First-principles data

Task: estimate the r2SCAN meta-GGA result for tetragonal Mg2Pt9Ge (magnesium platinum germanide) in P4/mmm, No. 123.
Answer: volume-normalised absorption cross-section of a small spherical particle in water over 400–700 nm 11 μm²/μm³ and volume-normalised absorption cross-section of a small spherical particle in water over 700–1350 nm 4.2 μm²/μm³

Q: What does r2SCAN meta-GGA give for monoclinic Pd8Ga2Sb (palladium gallium antimonide) in C2/m, No. 12?
A: The volume-normalised absorption cross-section of a small spherical particle in water over 400–700 nm is 21 μm²/μm³ and the volume-normalised absorption cross-section of a small spherical particle in water over 700–1350 nm is 5.8 μm²/μm³.

Q: What does r2SCAN meta-GGA give for monoclinic intermetallic Ca2Au2Sn3 in C2/m, No. 12?
A: The volume-normalised absorption cross-section of a small spherical particle in water over 400–700 nm is 17 μm²/μm³ and the volume-normalised absorption cross-section of a small spherical particle in water over 700–1350 nm is 5.1 μm²/μm³.

Task: estimate the r2SCAN meta-GGA result for tetragonal intermetallic YAuGa3 in I4mm, No. 107.
Answer: volume-normalised absorption cross-section of a small spherical particle in water over 400–700 nm 11 μm²/μm³ and volume-normalised absorption cross-section of a small spherical particle in water over 700–1350 nm 3.4 μm²/μm³

Q: What does r2SCAN meta-GGA give for hexagonal Zr4SiC2S in P-6m2, No. 187?
A: The volume-normalised absorption cross-section of a small spherical particle in water over 400–700 nm is 17 μm²/μm³ and the volume-normalised absorption cross-section of a small spherical particle in water over 700–1350 nm is 5.3 μm²/μm³.

Task: estimate the r2SCAN meta-GGA result for Fe6ZnGe6 in P6/mmm.
Answer: volume-normalised absorption cross-section of a small spherical particle in water over 400–700 nm 11 μm²/μm³ and volume-normalised absorption cross-section of a small spherical particle in water over 700–1350 nm 3.8 μm²/μm³

Task: estimate the r2SCAN meta-GGA result for Pd3ScS4 in Pm-3n.
Answer: volume-normalised absorption cross-section of a small spherical particle in water over 400–700 nm 12 μm²/μm³ and volume-normalised absorption cross-section of a small spherical particle in water over 700–1350 nm 5.0 μm²/μm³

Q: What does r2SCAN meta-GGA give for orthorhombic intermetallic Mg6Cu2Zn in Immm, No. 71?
A: The volume-normalised absorption cross-section of a small spherical particle in water over 400–700 nm is 8.2 μm²/μm³ and the volume-normalised absorption cross-section of a small spherical particle in water over 700–1350 nm is 1.7 μm²/μm³.

Q: What does r2SCAN meta-GGA give for orthorhombic intermetallic Pt5Ga2Al in Pbam, No. 55?
A: The volume-normalised absorption cross-section of a small spherical particle in water over 400–700 nm is 15 μm²/μm³ and the volume-normalised absorption cross-section of a small spherical particle in water over 700–1350 nm is 3.4 μm²/μm³.

Q: What does r2SCAN meta-GGA give for Mg6AuZn in I4/mmm?
A: The volume-normalised absorption cross-section of a small spherical particle in water over 400–700 nm is 6.4 μm²/μm³ and the volume-normalised absorption cross-section of a small spherical particle in water over 700–1350 nm is 1.5 μm²/μm³.

Task: estimate the r2SCAN meta-GGA result for rhombohedral intermetallic Pt3Cu in R-3m, No. 166.
Answer: volume-normalised absorption cross-section of a small spherical particle in water over 400–700 nm 14 μm²/μm³ and volume-normalised absorption cross-section of a small spherical particle in water over 700–1350 nm 2.5 μm²/μm³

Task: estimate the r2SCAN meta-GGA result for tetragonal intermetallic Zr3Ru2Pt in P4/mmm, No. 123.
Answer: volume-normalised absorption cross-section of a small spherical particle in water over 400–700 nm 14 μm²/μm³ and volume-normalised absorption cross-section of a small spherical particle in water over 700–1350 nm 5.1 μm²/μm³

Task: estimate the r2SCAN meta-GGA result for orthorhombic Y6Zn2Sb (yttrium zinc antimonide) in Immm, No. 71.
Answer: volume-normalised absorption cross-section of a small spherical particle in water over 400–700 nm 23 μm²/μm³ and volume-normalised absorption cross-section of a small spherical particle in water over 700–1350 nm 6.2 μm²/μm³

Q: What does r2SCAN meta-GGA give for tetragonal intermetallic Pd2CuGa in P4/mmm, No. 123?
A: The volume-normalised absorption cross-section of a small spherical particle in water over 400–700 nm is 18 μm²/μm³ and the volume-normalised absorption cross-section of a small spherical particle in water over 700–1350 nm is 4.0 μm²/μm³.

Task: estimate the r2SCAN meta-GGA result for cubic intermetallic LaMgPt4 in F-43m, No. 216.
Answer: volume-normalised absorption cross-section of a small spherical particle in water over 400–700 nm 16 μm²/μm³ and volume-normalised absorption cross-section of a small spherical particle in water over 700–1350 nm 5.1 μm²/μm³

Q: What does r2SCAN meta-GGA give for orthorhombic Pt2CuB (platinum copper boride) in Cmcm, No. 63?
A: The volume-normalised absorption cross-section of a small spherical particle in water over 400–700 nm is 14 μm²/μm³ and the volume-normalised absorption cross-section of a small spherical particle in water over 700–1350 nm is 5.5 μm²/μm³.